ReCrO₄ in Immm, No. 71 / GGA-PBEsol / magnetic moment per formula unit: 0.07 μB